DFT results

AMSET without the carriers' screening of phonons (r2SCAN's bands fitted to HSE06's, with spin-orbit coupling) predicts that CdSiSb2 [I-42d] has a p-type carrier mobility at 600 K computed with AMSET of 310 cm²/(V s), a p-type Seebeck coefficient S (10¹⁹ cm⁻³, 600 K, AMSET) of 278 μV/K, a μh (AMSET, 600 K, second-best axis) of 280 cm²/(V s), a 1/τ_POP (holes, pure crystal, 600 K) of 16.7 per ps, a relative contribution of polar optical phonons to hole scattering in the pure crystal at 600 K of 85 % and an AMSET-predicted p-type electrical conductivity at a carrier density of 10¹⁹ cm⁻³ and T = 600 K of 279 S/cm.
AMSET without the carriers' screening of phonons (r2SCAN's bands fitted to HSE06's, with spin-orbit coupling) gives TlYTe2 [R-3m] (temperature: 600, bands: hse06, carriers: holes, doping: 19) a p-type carrier mobility at 600 K computed with AMSET of 54 cm²/(V s), a μh (AMSET, 600 K, second-best axis) of 48 cm²/(V s), a relative contribution of polar optical phonons to hole scattering in the pure crystal at 600 K of 98 %, a 1/τ_POP (holes, pure crystal, 600 K) of 152.9 per ps, a μp from AMSET at 600 K and 10¹⁹ holes/cm³ of 50 cm²/(V s) and an AMSET-predicted p-type electrical conductivity at a carrier density of 10¹⁹ cm⁻³ and T = 600 K of 80 S/cm.
AMSET without the carriers' screening of phonons (r2SCAN's bands fitted to HSE06's, with spin-orbit coupling) gives CuZn2GaTe4 [I-42m] a p-type carrier mobility at 600 K computed with AMSET of 58 cm²/(V s), a maximum p-type power factor at 600 K from AMSET of 19.5 μW/(cm K²), a p-type Seebeck coefficient S (10¹⁹ cm⁻³, 600 K, AMSET) of 355 μV/K, a ZT_max (p-type, T = 600 K, κph assumed) of 0.71, a μh (AMSET, 600 K, second-best axis) of 57 cm²/(V s) and a 1/τ_POP (holes, pure crystal, 600 K) of 57.5 per ps.